Computed values

At the r2SCAN level, CoMnEuGe<sub>2</sub> (space group I-4m2, No. 119) shows a formation energy relative to the convex hull of 28 meV atom⁻¹, a cohesive energy of the solid of 4.06 eV per atom, a DOS(E<sub>F</sub>) of 0.55 per eV per atom, a bare electronic specific heat coefficient γ of 6.50 mJ/(mol K²) and a ρ<sub>calc</sub> of 7.59 g/cc.
At the PBEsol+DMFT level, ZnNi<sub>2</sub>Pt (space group I-4m2, No. 119) shows a γ<sub>el</sub> of 29.492 mJ/(mol K²).
According to r2SCAN+U, Ba8V7O22 (space group C2/m) has a heat capacity C<sub>v</sub> at 50 K of 181 J/(mol K), a heat capacity C<sub>v</sub> at 100 K of 388 J/(mol K), a heat capacity C<sub>v</sub> at 200 K of 622 J/(mol K), a heat capacity C<sub>v</sub> at 298 K of 740 J/(mol K), a heat capacity C<sub>v</sub> at 600 K of 862 J/(mol K) and a heat capacity C<sub>v</sub> at 1000 K of 899 J/(mol K).
According to r2SCAN, AlRh<sub>6</sub>Sc<sub>5</sub> (space group Immm, No. 71) has a formation energy relative to the convex hull of 18 meV atom⁻¹, a cohesive energy of the solid of 5.78 eV per atom, a DOS(E<sub>F</sub>) of 0.21 per eV per atom, a bare electronic specific heat coefficient γ of 6.0 mJ/(mol K²) and a ρ<sub>calc</sub> of 7.54 g/cc.
According to r2SCAN, Pb<sub>2</sub>O<sub>3</sub> (space group P2<sub>1</sub>/c, No. 14) has a vib. entropy (50 K) of 21.5 J/(mol K), a vib. entropy (100 K) of 53.5 J/(mol K), a vib. entropy (200 K) of 106.0 J/(mol K), a vib. entropy (298 K) of 146.0 J/(mol K), a vib. entropy (600 K) of 226.5 J/(mol K) and a vib. entropy (1000 K) of 288.5 J/(mol K). Experiment gives it a standard entropy of 152 J/(mol K) (monoclinic, 298 K).
According to PET-OMAD-S (machine-learned potential), dhcp Pd has a lowest optical phonon frequency at Γ (imaginary shown as negative) of 51.84 1/cm, an average linear thermal expansion coefficient at 300 K of 11.52 10⁻⁶/K, an overall Grueneisen parameter (T = 300 K) of 2.521, a heat capacity at 300 K under constant pressure of 24.49 J/(mol K) and a S_298.15 of 36.01 J/(mol K). When Pd (Fm-3m) is measured, the Grüneisen parameter is 2.28, the heat capacity is 25.8 J/(mol K) (273 to 373 K, mean, 99.5% commercial purity) and the standard entropy is 8.9 cal/(mol K) (298 K). When Pd (fcc, Fm-3m) is measured, the linear thermal expansion coefficient is 11.1 10⁻⁶/K (293 to 373 K).
At the PBEsol+DMFT level, the (110) surface of MgScNi (space group P4/mmm) (4.5 Å film) shows a γ<sub>el</sub> of 5.223 mJ/(mol K²).
At the PBEsol+DMFT level, Rh<sub>2</sub>Ta (space group P6<sub>3</sub>/mmc, No. 194) shows a γ<sub>el</sub> of 6.753 mJ/(mol K²).
According to r2SCAN, Co<sub>4</sub>Mn<sub>3</sub>Ti (space group Im-3m, No. 229) has a formation energy relative to the convex hull of 6 meV atom⁻¹, a cohesive energy of the solid of 4.44 eV per atom, a DOS(E<sub>F</sub>) of 0.48 per eV per atom, a bare electronic specific heat coefficient γ of 9.04 mJ/(mol K²) and a ρ<sub>calc</sub> of 7.77 g/cc.
According to r2SCAN, Pt<sub>5</sub>Y (space group Cmmm, No. 65) has a formation energy relative to the convex hull of 65 meV atom⁻¹, a cohesive energy of the solid of 6.10 eV per atom, a DOS(E<sub>F</sub>) of 0.96 per eV per atom, a bare electronic specific heat coefficient γ of 13.56 mJ/(mol K²), a ρ<sub>calc</sub> of 17.72 g/cc and a formation energy with SOC of -0.640 eV per atom.
According to r2SCAN+rVV10, AuSr<sub>2</sub>Sb (space group Fm-3m, No. 225) has a heat capacity C<sub>v</sub> at 50 K of 63.2 J/(mol K), a heat capacity C<sub>v</sub> at 100 K of 87.2 J/(mol K), a heat capacity C<sub>v</sub> at 200 K of 96.4 J/(mol K), a heat capacity C<sub>v</sub> at 298 K of 98.0 J/(mol K), a heat capacity C<sub>v</sub> at 600 K of 99.2 J/(mol K) and a heat capacity C<sub>v</sub> at 1000 K of 99.6 J/(mol K).
At the r2SCAN level, Zn<sub>4</sub>Na<sub>3</sub>F<sub>12</sub> (space group Im-3, No. 204) shows a formation energy relative to the convex hull of 1 meV atom⁻¹, a cohesive energy of the solid of 3.64 eV per atom, a DOS(E<sub>F</sub>) of 0.26 per eV per atom, a bare electronic specific heat coefficient γ of 11.4 mJ/(mol K²) and a ρ<sub>calc</sub> of 4.00 g/cc.
At the r2SCAN level, In<sub>2</sub>Pd<sub>5</sub>Mg (space group I4/mmm, No. 139) shows a formation energy relative to the convex hull of 63 meV atom⁻¹, a cohesive energy of the solid of 3.93 eV per atom, a DOS(E<sub>F</sub>) of 0.33 per eV per atom, a bare electronic specific heat coefficient γ of 6.24 mJ/(mol K²) and a ρ<sub>calc</sub> of 9.97 g/cc.
According to r2SCAN, Sn<sub>2</sub>Pd<sub>2</sub>Ba (space group C2/m, No. 12) has a formation energy relative to the convex hull of 7 meV atom⁻¹, a cohesive energy of the solid of 4.10 eV per atom, a DOS(E<sub>F</sub>) of 0.51 per eV per atom, a bare electronic specific heat coefficient γ of 6.05 mJ/(mol K²), a ρ<sub>calc</sub> of 7.70 g/cc and a formation energy with SOC of -0.742 eV per atom.
According to r2SCAN, B2 TiCo (space group Pm-3m) has a heat capacity C<sub>v</sub> at 50 K of 6.6 J/(mol K), a heat capacity C<sub>v</sub> at 100 K of 25.2 J/(mol K), a heat capacity C<sub>v</sub> at 200 K of 41.2 J/(mol K), a heat capacity C<sub>v</sub> at 298 K of 45.6 J/(mol K), a heat capacity C<sub>v</sub> at 600 K of 48.8 J/(mol K) and a heat capacity C<sub>v</sub> at 1000 K of 49.4 J/(mol K).
According to PBEsol+DMFT, Fe8GaC4 (space group I4/m) (on the lattice of Fe8GaN4) has a γ<sub>el</sub> of 125.96 mJ/(mol K²).
At the r2SCAN+rVV10 level, Si–Sr–Zr–O–N glass (20 at.% Si, 11.8 at.% Sr, 7.4 at.% Zr, 49.3 at.% O and 11.6 at.% N) (remark: a learned potential made the glass) shows a S<sub>vib</sub>(300 K) of 2.15 k_B per atom and a zero-point energy (ZPE) of 84.3 meV atom⁻¹.
According to PBEsol+DMFT, WCrZr<sub>10</sub> (space group P-1, No. 2) (-1.6% isotropic strain within the (001) plane) has a γ<sub>el</sub> of 43.73 mJ/(mol K²).
At the PBEsol+DMFT level, Pt<sub>2</sub>Nb (space group Immm, No. 71) shows a γ<sub>el</sub> of 3.978 mJ/(mol K²).
At the PBEsol+DMFT level, GaTi<sub>2</sub>Sc<sub>2</sub>Ge (space group P4/nmm, No. 129) (m/n superlattice, m = 2, n = 2) shows a γ<sub>el</sub> of 17.022 mJ/(mol K²).
According to PBEsol+DMFT, NiTiSrAs<sub>2</sub> (space group I-4m2, No. 119) has a γ<sub>el</sub> of 1.555 mJ/(mol K²).
According to r2SCAN, Ni<sub>8</sub>Si (space group I4/mmm, No. 139) has a formation energy relative to the convex hull of 27 meV atom⁻¹, a cohesive energy of the solid of 4.82 eV per atom, a DOS(E<sub>F</sub>) of 0.82 per eV per atom, a bare electronic specific heat coefficient γ of 17.37 mJ/(mol K²) and a ρ<sub>calc</sub> of 8.77 g/cc.
At the PBEsol+DMFT level, CaYRh4 (space group F-43m) shows a γ<sub>el</sub> of 12.300 mJ/(mol K²).
According to r2SCAN, Zn<sub>4</sub>PdY (space group Cmcm, No. 63) has a formation energy relative to the convex hull of 105 meV atom⁻¹, a cohesive energy of the solid of 2.75 eV per atom, a DOS(E<sub>F</sub>) of 0.46 per eV per atom, a bare electronic specific heat coefficient γ of 6.54 mJ/(mol K²) and a ρ<sub>calc</sub> of 7.30 g/cc.